When the point defect V_Se in CdZnSe2 (I-42d, No. 122) (defect formation energy minimized over growth conditions) is calculated with r²SCAN+rVV10 with HSE06 band edges (remark: further charges may be stable), the formation energy (E_F = E_g/2) is 1.65 eV.